Computed values

| Compound | Symmetry | Functional | Dense-line contrast of the mask [%] | two-pitch best-focus delta of the mask [nm] |
|---|---|---|---|---|
| TaNb2Al | Cmmm | Meep, on r2SCAN | 91.6 | 10.7 |
| tetragonal BaOs4Si4 | I4/m | Meep, on r2SCAN | 97.3 | 5.7 |